Computed values

formula, symmetry, case, method, remark, result
Al2TeS4, I4/m, at 300 kelvin, DFT-r2SCAN, -, κ_ph 6.6 W/mK; monoisotopic lattice thermal conductivity 6.7 W/mK; lattice contribution to the thermal conductivity with 100 nm grains 3.9 W/mK; lattice thermal diffusivity α_L 4.4 mm²/s; constant-volume volumetric heat capacity ρc_v 1.50 MJ/(m³ K); anharmonic phonon linewidth as a percentage of phonon frequency (weighted by heat capacity) 1.8
2H-MoTe2, P63/mmc, Re on Mo's site, r²SCAN+rVV10 with HSE06 band edges, -, "spectral width of the emission at T = 300 K (h⁺ capture, initial q = 0) 0.25 eV"
AgTaO2F2, P2_1/m, -, DFT-r2SCAN, without LO-TO splitting, highest-frequency Γ mode without LO–TO splitting 900 cm-1
Zr8Co2Rh, C2/m, -, DFT-r2SCAN, -, Im ε_inter at ħω = 3 eV 19; Im ε_inter at ħω = 5 eV 10